Task: estimate the PBEsol+DMFT at 600 K with a fixed double counting result for cubic Ni2Pt3 in P4132 (double counting: fixed, bands: pbesol, kelvin: 600).
Answer: proportion of states on the magnetic ions at the poorer edge of the DMFT band gap, defined as 0 if the gap is absent or set by a broad band 0.00 % and electronic heat capacity coefficient by DMFT 58.5 mJ/(mol K²)

Task: estimate the PBEsol+DMFT result for orthorhombic MgO4Ti2 in Cmcm (biaxially strained by -1.5% in the (001) plane).
Answer: Sommerfeld coefficient γ 8.610 mJ/(mol K²)

Task: estimate the DFT-r2SCAN result for triclinic Pd2Pt4Sb in P1.
Answer: E_hull 59 meV per atom, E_coh 4.94 eV/atom, density of states at the Fermi level 0.80 per eV per atom, bare electronic specific heat coefficient γ 13.23 mJ/(mol K²), D_calc 16.66 g cm⁻³ and formation energy E_f calculated with spin–orbit coupling (SOC) -0.137 eV/atom

Q: What does DFT-r2SCAN give for cubic IrSc2 in Fd-3m?
A: The E_hull is 49 meV per atom, the E_coh is 5.86 eV/atom, the density of states at the Fermi level is 1.08 per eV per atom, the bare electronic specific heat coefficient γ is 7.62 mJ/(mol K²), the D_calc is 8.11 g cm⁻³ and the formation energy E_f calculated with spin–orbit coupling (SOC) is -0.792 eV/atom.

Task: estimate the DFT-r2SCAN result for Hf2TiCo2Si3 in Cmcm.
Answer: E_hull 23 meV per atom, E_coh 5.90 eV/atom, density of states at the Fermi level 0.57 per eV per atom, bare electronic specific heat coefficient γ 10.80 mJ/(mol K²), D_calc 8.65 g cm⁻³ and formation energy E_f calculated with spin–orbit coupling (SOC) -0.791 eV/atom

Task: estimate the DFT-r2SCAN result for orthorhombic GaIr6Sc5 in Immm.
Answer: E_hull 15 meV per atom, E_coh 6.50 eV/atom, density of states at the Fermi level 0.10 per eV per atom, bare electronic specific heat coefficient γ 2.8 mJ/(mol K²), D_calc 12.49 g cm⁻³ and formation energy E_f calculated with spin–orbit coupling (SOC) -1.003 eV/atom

Task: estimate the r2SCAN, harmonic result for tetragonal IrOsTi3 in P4mm.
Answer: r2SCAN ratio of the top to the bottom of the first phonon gap (1 if gapless) 1, r2SCAN ZPE 39.4 meV per atom and vibrational entropy S_vib at 298 K (r2SCAN) 138.0 J/(mol K)

Q: What does r2SCAN+rVV10 give for hexagonal GeI2 (germanium(II) iodide) in P63mc?
A: The entropy of lattice vibrations at 50 K is 34.2 J/(mol K), the entropy of lattice vibrations at 100 K is 74.7 J/(mol K), the entropy of lattice vibrations at 200 K is 123.0 J/(mol K), the entropy of lattice vibrations at 298 K is 152.4 J/(mol K), the entropy of lattice vibrations at 600 K is 204.3 J/(mol K) and the entropy of lattice vibrations at 1000 K is 242.4 J/(mol K).
In experiments on GeI2 (P-3m1), the standard entropy is 32 cal/(mol K) (298.15 K).